{"formula": "CaLaIrCu", "sg": "Amm2", "xc": "GGA-PBEsol", "cell volume V (8 atoms) [Å³]": 181.6}
{"formula": "hexagonal boron antimonide", "sg": "P63/mmc", "xc": "DFT-LDA", "volume of the conventional unit cell (Z = 2) [Å³]": 88.62}
{"formula": "orthorhombic CoGa2GeNi2", "sg": "Amm2", "xc": "r²SCAN", "unit cell volume [Å³]": 164.8, "number of atoms in the cell": 12}
{"formula": "PbSi3Ge8", "sg": "P1", "xc": "r²SCAN", "volume of the unit cell [Å³]": 279.0, "number of atoms in the cell": 12}
{"formula": "monoclinic S3Se2Sr6Te", "sg": "Cm", "xc": "r²SCAN", "unit cell volume [Å³]": 726.6, "number of atoms in the cell": 24}
{"formula": "tetragonal diplatinum silicide", "sg": "I4/mmm", "xc": "GGA-PBE", "unit cell volume (Z = 2) [Å³]": 94.75}
{"formula": "cubic Cl12KPu4", "sg": "Im-3", "xc": "r²SCAN+rVV10", "volume of the unit cell (34 atoms) [Å³]": 1098}
{"formula": "rhombohedral AgCu2In4", "sg": "R-3m", "xc": "PET-OMat-S (machine-learned potential)", "cell volume (hexagonal axes, Z = 3) [Å³]": 454.3}